First-principles data

Crystal; Space group; Functional; Result
Mg2CoRh5B2; P4/mbm; r²SCAN; total magnetic moment per formula unit 3.2 μ_B
tetragonal TaTiCoIn; P4mm, no. 99; LDA; total spin moment 0.00 μB/formula unit
HfOs; Pm-3m; r²SCAN; total spin moment per formula unit 0.00 μB
orthorhombic ScHf2Ir2PtBiSb2; Imm2, no. 44; r²SCAN; magnetic moment 0.00 μB/formula unit